formula & symmetry & system & functional & remark & result \\
\hline
Rb$_3$LaY$_2$Te$_6$ & C2/m & - & r²SCAN+rVV10 & - & principal component of the electric field gradient at the lanthanum site 2.12 ×10²¹ V/m²; EFG asymmetry (La) 0.11; size of the La NMR quadrupolar coupling C$_Q$ 10.6 MHz; max. NQR freq. (La) 2.27 MHz; principal component of the electric field gradient at the yttrium site 0.24 ×10²¹ V/m²; EFG asymmetry (Y) 0.35 \\
MnRhPt$_2$ & P4/mmm & - & r2SCAN & - & principal component of the electric field gradient at the manganese site -0.56 ×10²¹ V/m²; EFG asymmetry (Mn) 0.00; size of the Mn NMR quadrupolar coupling C$_Q$ 4.44 MHz; max. NQR freq. (Mn) 1.33 MHz; EFG asymmetry (Rh) 0.00 \\
triclinic CuWO4 & P-1 & Cu 2p3/2 core level & HSE06 & - & core-level binding energy referenced to the VBM 928.81 eV \\
AgInO(SeO4) & C2/c & - & r²SCAN + spin-orbit coupling & The undoped crystal's own electrons and holes change the coefficient by 10 μV/K or more up to 10¹⁹ per cm³ at 900 K, and the second set's often at heavier doping and lower temperature too. Those values, of which some even have their sign reversed, hang on the gap, and on giving electrons and holes the same relaxation time. r2SCAN usually makes a gap too narrow. HSE06 gives these bands a gap of 2.26 eV & S (undoped, 600 K) -825 uV/K; S (undoped, 900 K) -573 uV/K \\
Cs$_2$RbTlBi$_2$ & Ibam & - & r²SCAN+rVV10 & - & energy above the convex hull 18 meV/atom; cohesion energy 2.09 eV/atom; density 5.75 g/cm³; formation enthalpy with spin-orbit coupling -0.470 eV/atom \\
RaCoIO6 & P312 & - & r2SCAN & - & principal component of the electric field gradient at the iodine site 4.36 ×10²¹ V/m²; EFG asymmetry (I) 0.00; size of the I NMR quadrupolar coupling C$_Q$ 72.6 MHz; max. NQR freq. (I) 21.8 MHz; principal component of the electric field gradient at the oxygen site 12.7 ×10²¹ V/m²; EFG asymmetry (O) 0.79 \\
Cs2LiSbCl6 & Fm-3m & - & HSE06 & - & theoretical band-gap energy 3.76 eV \\
Zr$_3$GeO$_8$ & I$\bar{4}$2m & (001) facet, terminated by 2 O over 2 Zr, from the bulk band edges & r2SCAN & - & surface ionization energy 8.00 eV \\
Sc$_9$Mg$_3$O$_2$ & P$\bar{3}$m1 & - & r2SCAN & - & interstitial electron count per f.u. 1.64 \\
ScTaRuFe & F-43m & W substituting for Ta, 1 in 8 & r2SCAN & - & length of lattice vector a 6.227 Å; average nearest-neighbor distance at the 8-coordinate dopant site 2.668 Å; volume change per atom -0.353 % \\
Y$_4$RhAl$_3$ & Pmm2 & - & r2SCAN & - & number of electrons in occupied 4d states per Y atom 2.0; E$_F$-referenced center of mass of the occupied Y 4d partial DOS -1.63 eV; number of electrons in occupied 4d states per Rh atom 8.4; E$_F$-referenced center of mass of the occupied Rh 4d partial DOS -2.42 eV; number of electrons in occupied 3p states per Al atom 2.3; E$_F$-referenced center of mass of the occupied Al 3p partial DOS -2.00 eV \\
Ca$_3$GaN$_3$ & P6$_3$/m & calculated at 300 K & r2SCAN & - & percentage ratio of third-order to harmonic forces under classical thermal sampling 17; percent 4-phonon contribution to τ⁻¹ of heat-carrying phonons 3; tunnelling contribution as a percentage of thermal conductivity 3 \\
La$_8$CoIrPd$_2$ & P2/m & - & r2SCAN & - & principal component of the electric field gradient at the cobalt site 4.30 ×10²¹ V/m²; EFG asymmetry (Co) 0.35; size of the Co NMR quadrupolar coupling C$_Q$ 43.7 MHz; max. NQR freq. (Co) 9.24 MHz; principal component of the electric field gradient at the palladium site -17.2 ×10²¹ V/m²; EFG asymmetry (Pd) 0.45 \\
Nb$_4$BC$_2$ & Cmcm & - & r2SCAN & - & unscreened free-electron (Drude) plasma energy 3.10 eV; minimum unscreened ħω_p over polarizations 2.77 eV; energy of the lowest-lying plasmon 22.40 eV; quasi-static Q$_{LSPR}$ (−ε$_1$/ε$_2$) at 633 nm 0.05; solar absorptance of an opaque sample 42 %; daylight transmission at 10 nm thickness 22 % \\
amorphous Y–Hf–Al–O–N (19.3 at.% Y, 15.2 at.% Hf, 6.6 at.% Al, 38.3 at.% O and 20.6 at.% N) & - & - & r²SCAN with HSE06's shift & a learned potential made the glass & theoretical optical gap E$_{opt}$ from Tauc extrapolation 3.72 eV; RI at 633 nm 2.214 \\
EuZn2As2 & P-3m1 & - & r2SCAN & - & nearest-neighbour bond length d(Zn–As) 2.53 Å; nearest-neighbour bond length d(Eu–As) 3.07 Å \\